Within r²SCAN+D3(BJ), Sc2H2FBr3 (P3m1) is found to have a unit cell volume (8 atoms) of 134.4 Å³ and a volume per atom of 16.79 Å³. Tl2CdSnSe4 (I-42m) was studied in r²SCAN+rVV10, where its volume of the unit cell (16 atoms) equals 445.6 Å³ and its volume per atom equals 27.85 Å³. Ni2AsSb (P-6m2) was studied in optB88-vdW (remark: doubtful: the cell isn't fully relaxed), where its cell volume V equals 66.49 Å³ and its number of formula units Z equals 1. Within LDA, ordered CsCl0.5Br0.5 (P4mm) is found to have a volume of the conventional unit cell (12 atoms) of 387.5 Å³. K2SrMgP2 (P-4m2) was studied in HSE06, where its unit cell volume (Z = 1) equals 180.8 Å³. Lu2Mn3Fe (Ama2) was studied in r2SCAN, where its conventional cell volume (24 atoms) equals 427.4 Å³ and its volume per atom equals 17.81 Å³. Within r²SCAN+rVV10, Ag2Al2Te3S (C2) is found to have a conventional cell volume of 442.4 Å³ and a number of formula units Z of 2. MoP2O6 (C2/c) was studied in r²SCAN+U, where its volume of the unit cell equals 1041 Å³ and its number of atoms in the cell equals 72. LaMoO5 (P-1) was studied in r²SCAN+U, where its cell volume (28 atoms) equals 390.9 Å³. GdKSe2 (R-3m) was studied in HSE06, where its volume of the conventional unit cell (hexagonal axes) equals 357.6 Å³ and its number of formula units Z equals 3. Zr2WN4 (C2/m) was studied in r2SCAN, where its cell volume V (28 atoms) equals 348.3 Å³ and its volume per atom equals 12.44 Å³. Within PBEsol, K3RbSeTe4 (Imm2) is found to have a volume of the unit cell (Z = 4) of 1472 Å³ and a volume per atom of 40.89 Å³.